{"compound": "titanite-type CaAlTaO5", "system": "O vacancy, site (0.19, 0.44, 0.91), multiplicity 8, Wyckoff letter f", "method": "r²SCAN with HSE06 band edges", "number of unpaired electrons in the +2 charge state": 0.00, "number of unpaired electrons in the 0 charge state": 0.00, "number of unpaired electrons in the -1 charge state": 1}